DFT results

Crystal & Symmetry & Functional & Remark & Result \\
\hline
GaN & R-3m & GGA-PBE & - & volume of the conventional unit cell (hexagonal axes) 150.5 Å³; number of atoms in the cell 12 \\
In4CN3 & Pm-3m & MACE-MPA-0 (machine-learned potential) & - & unit cell volume (Z = 1) 103.9 Å³ \\
TaHfGe4 & C2/m & GGA-PBEsol & - & cell volume (12 atoms) 200.4 Å³; volume per atom 16.70 Å³ \\
NbScSe4 & P-6m2 & LDA & - & unit cell volume 131.5 Å³; number of atoms in the cell 6 \\
BaHfS3 & I4/mcm & GGA-PBEsol & - & conventional cell volume (Z = 4) 478.1 Å³ \\
Ag2ClBr & I-42d & optPBE-vdW & - & volume of the unit cell 475.3 Å³; number of formula units Z 4; volume per atom 29.71 Å³ \\
ZrLuGe4 & Pm & PET-OMAD-S (machine-learned potential) & - & cell volume V (Z = 1) 111.3 Å³ \\
Zn2Mg2Se3Te & Cm & GGA-PBEsol & - & volume of the conventional unit cell 411.1 Å³; number of atoms in the cell 16 \\
LuAlTa2O8 & P2 & GGA-PBEsol & - & unit cell volume (Z = 1) 134.2 Å³ \\
Cu3Bi6S10I & Pnma & r²SCAN+D4 & - & unit cell volume 1900 Å³; number of formula units Z 4 \\
CaHgO2 & R-3m & r²SCANh & - & cell volume (hexagonal axes) 206.0 Å³; number of formula units Z 3 \\
WFeB2 & Pnma & GGA-PBEsol & - & unit-cell volume 144.9 Å³; number of atoms in the cell 16; volume per atom 9.058 Å³ \\
Ir2ThGe2 & P4/nmm & r²SCAN & - & volume of the conventional unit cell (Z = 2) 183.5 Å³; volume per atom 18.35 Å³ \\
Cr3HfC2N2 & R-3m & PET-OMat-S (machine-learned potential) & not the ground state & unit cell volume (hexagonal axes, Z = 3) 235.0 Å³; volume per atom 9.793 Å³ \\
GaPd2Fe & P4/mmm & r²SCAN & - & cell volume V 56.67 Å³; number of formula units Z 1; volume per atom 14.17 Å³ \\
K3VO3S & P21/m & r²SCAN & - & cell volume V (Z = 2) 330.7 Å³; volume per atom 20.67 Å³ \\
In2AlN3 & C2/m & r²SCAN & - & conventional cell volume (24 atoms) 272.5 Å³; volume per atom 11.35 Å³ \\
LaKCl4 & P4/mmm & LDA+SOC & - & volume of the conventional unit cell 160.0 Å³; number of atoms in the cell 6; volume per atom 26.66 Å³ \\
AlGa5N6 & P3m1 & GGA-PBEsol & - & unit cell volume 134.6 Å³; number of formula units Z 1; volume per atom 11.21 Å³ \\
In2GaAlAs4 & P3m1 & GGA-PBEsol & - & unit cell volume 203.5 Å³; number of formula units Z 1 \\
Mn3Bi & Cmcm & MACE-MPA-0 (machine-learned potential) & - & unit cell volume (Z = 4) 268.3 Å³ \\
LuScAl2O6 & Fm-3m & GGA-PBEsol & - & unit cell volume (Z = 4) 381.1 Å³ \\
Zr4N3 & I4/mmm & r²SCAN & - & unit-cell volume 194.0 Å³; number of atoms in the cell 14; volume per atom 13.85 Å³ \\
SnTi2 & P6_3/mmc & GGA-PBEsol & - & volume of the conventional unit cell 106.2 Å³; number of formula units Z 2 \\